| crystal | space group | method | result |
|---|---|---|---|
| MnNi4 | Immm | r²SCAN | states at the Fermi level per eV per atom of its element (Mn 3d) 0.19; states at the Fermi level per eV per atom of its element (Ni 3d) 0.71 |
| hexagonal Ti6NiP2 | P-62m | r²SCAN | states at the Fermi level per eV per atom of its element (Ti 3d) 1.02; states at the Fermi level per eV per atom of its element (Ni 3d) 0.37; states at the Fermi level per eV per atom of its element (P 3p) 0.059 |
| rhombohedral Pd2PtAg2 | R-3m | r²SCAN | states at the Fermi level per eV per atom of its element (Pd 4d) 0.94; states at the Fermi level per eV per atom of its element (Pt 5d) 1.23; states at the Fermi level per eV per atom of its element (Ag 4d) 0.041 |
| hexagonal CaPdTe | P63mc | r²SCAN | states at the Fermi level per eV per atom of its element (Ca 3d) 0.001; states at the Fermi level per eV per atom of its element (Pd 4d) 0.003; states at the Fermi level per eV per atom of its element (Te 5s) 0.001; states at the Fermi level per eV per atom of its element (Te 5p) 0.005 |
| Y2PtSi2 | C2/m | r²SCAN | states at the Fermi level per eV per atom of its element (Y 4d) 0.75; states at the Fermi level per eV per atom of its element (Pt 5d) 0.26; states at the Fermi level per eV per atom of its element (Si 3p) 0.22 |
| CaIn2Sn6 | C2/m | r²SCAN | states at the Fermi level per eV per atom of its element (Ca 3d) 0.30; states at the Fermi level per eV per atom of its element (In 5s) 0.11; states at the Fermi level per eV per atom of its element (In 5p) 0.27; states at the Fermi level per eV per atom of its element (Sn 5s) 0.061; states at the Fermi level per eV per atom of its element (Sn 5p) 0.39 |
| TbCd2 | P6/mmm | r²SCAN | states at the Fermi level per eV per atom of its element (Tb 5d) 1.25; states at the Fermi level per eV per atom of its element (Cd 4d) 0.014 |
| rhombohedral Y4N3S | R-3m | r²SCAN | states at the Fermi level per eV per atom of its element (Y 4d) 0.28; states at the Fermi level per eV per atom of its element (N 2p) 0.053; states at the Fermi level per eV per atom of its element (S 3p) 0.032 |
| cubic Ta4Pd2N | Fd-3m | r²SCAN | states at the Fermi level per eV per atom of its element (Ta 5d) 0.67; states at the Fermi level per eV per atom of its element (Pd 4d) 0.31; states at the Fermi level per eV per atom of its element (N 2p) 0.076 |
| monoclinic Sc4V2Zn3C3 | C2/c | r²SCAN | states at the Fermi level per eV per atom of its element (Sc 3d) 0.57; states at the Fermi level per eV per atom of its element (V 3d) 0.99; states at the Fermi level per eV per atom of its element (Zn 3d) 0.010; states at the Fermi level per eV per atom of its element (C 2p) 0.10 |
| Ti6Ir7Al16 | Fm-3m | r²SCAN | states at the Fermi level per eV per atom of its element (Ti 3d) 1.35; states at the Fermi level per eV per atom of its element (Ir 5d) 0.39; states at the Fermi level per eV per atom of its element (Al 3p) 0.28 |
| La2MnRh3As4 | P-4m2 | r²SCAN | states at the Fermi level per eV per atom of its element (La 5d) 0.32; states at the Fermi level per eV per atom of its element (La 4f) 0.083; states at the Fermi level per eV per atom of its element (Mn 3d) 0.41; states at the Fermi level per eV per atom of its element (Rh 4d) 0.53; states at the Fermi level per eV per atom of its element (As 4s) 0.044; states at the Fermi level per eV per atom of its element (As 4p) 0.26 |